DFT results

LDA run on ordered Ga0.375Al0.625As [P3m1, No. 156] finished: unit-cell volume (16 atoms) = 356.4 Å³
PET-MAD-S 1.6 (machine-learned potential) run on Se2 Te1 Zn3 [Imm2, No. 44] finished: cell volume (Z = 2) = 294.7 Å³, volume per atom = 24.56 Å³
r2SCAN run on Co8 Hf3 In1 [P3m1, No. 156] finished: unit cell volume = 163.9 Å³, number of atoms in the cell = 12
PBE run on zinc-blende GaN [F-43m, No. 216] finished: unit cell volume (8 atoms) = 94.08 Å³
PBEsol run on Al1 Au1 Ga1 Mn1 Rh2 Ti2 [I2_12_12_1, No. 24] finished: volume of the unit cell = 446.7 Å³, number of formula units Z = 4
HSE06 run on Ba2 Ce1 Li2 O5 [C2/m, No. 12] finished: unit cell volume (Z = 2) = 299.4 Å³
r2SCAN run on Cl2 I1 Li3 [I4/mmm, No. 139] finished: unit-cell volume = 246.1 Å³, number of atoms in the cell = 12
r2SCAN run on Br1 N3 Nd6 S4 [Pnma, No. 62] finished: volume of the unit cell (Z = 4) = 1266 Å³
r²SCAN+rVV10 run on N2 Sn1 Sr1 [R-3m, No. 166] finished: conventional cell volume (hexagonal axes) = 172.0 Å³, number of formula units Z = 3, volume per atom = 14.33 Å³
LDA run on rhombohedral Se [R-3] finished: cell volume (hexagonal axes) = 422.5 Å³, number of atoms in the cell = 18
PBEsol run on Ag2 P1 Se1 [R-3m, No. 166] finished: unit-cell volume (hexagonal axes) = 219.7 Å³, number of atoms in the cell = 12, volume per atom = 18.31 Å³
r²SCAN+rVV10 run on As1 In3 S1 Se2 [Pmn2_1, No. 31] finished: cell volume V (14 atoms) = 397.6 Å³
r²SCAN+U+rVV10 run on tetragonal FeCr2O4 finished: unit cell volume (Z = 4) = 293.7 Å³
r²SCAN+rVV10 run on Ge1 Te5 Tl2 [P4/mbm, No. 127] finished: conventional cell volume = 1034 Å³, number of atoms in the cell = 32
HSE06 run on Bi1 Ca2 O6 Sc1 [Fm-3m, No. 225] finished: cell volume = 541.4 Å³, number of formula units Z = 4
SCAN run on rhombohedral Sb [R-3m] finished: unit cell volume (hexagonal axes) = 180.3 Å³, number of atoms in the cell = 6, volume per atom = 30.04 Å³
r²SCAN+rVV10 run on Pb4 S1 Se2 Te1 [P4/mmm, No. 123] finished: unit-cell volume = 237.5 Å³, number of formula units Z = 1
r2SCAN run on Hf2Ga [I4/mmm] finished: volume of the conventional unit cell (Z = 2) = 118.5 Å³
PBEsol run on Ga5 In1 N6 [P3m1, No. 156] finished: cell volume V (12 atoms) = 144.2 Å³
r²SCAN+rVV10 run on As1 Ba4 S2 [Cmcm, No. 63] finished: volume of the unit cell (Z = 4) = 1019 Å³
r2SCAN run on Co2 Ir3 [R-3m, No. 166] finished: unit cell volume (hexagonal axes, 15 atoms) = 196.3 Å³
PBE+D3(BJ) run on Pt1 S4 Zr1 [P2/m, No. 10] finished: unit cell volume = 118.4 Å³, number of formula units Z = 1, volume per atom = 19.74 Å³
r2SCAN run on K1 Np1 O5 Ti1 [C2/c, No. 15] finished: cell volume V = 521.3 Å³, number of atoms in the cell = 32
r²SCAN+rVV10 run on Hf3TiSe7Te [P3m1] finished: conventional cell volume = 302.3 Å³, number of atoms in the cell = 12
r²SCAN+U run on Cu1 F12 Nb2 [P-1, No. 2] finished: conventional cell volume = 208.4 Å³, number of atoms in the cell = 15
vdW-DF-cx run on Al1 Ga1 La1 [P6_3/mmc, No. 194] finished: unit cell volume = 145.0 Å³, number of atoms in the cell = 6
HSE06 run on Cs1 F1 Hg1 O1 [Cmc2_1, No. 36] finished: volume of the unit cell = 469.1 Å³, number of atoms in the cell = 16
PBE run on Rh3Cu3Al2 [R-3m] finished: cell volume V (hexagonal axes) = 327.4 Å³, number of formula units Z = 3
r2SCAN run on In9 Ir2 La1 [P6/mmm, No. 191] finished: cell volume = 287.5 Å³, number of formula units Z = 1, volume per atom = 23.96 Å³
MACE-MPA-0 (machine-learned potential) run on C3 N2 Sc6 [R-3m, No. 166] finished: unit cell volume (hexagonal axes, 33 atoms) = 494.8 Å³
r2SCAN run on half-Heusler TiCoAs [F-43m] finished: unit-cell volume (12 atoms) = 172.4 Å³
HSE06 run on Ba1 Ca2 O3 S3 Zn3 [R3, No. 146] finished: cell volume (hexagonal axes) = 670.1 Å³, number of atoms in the cell = 36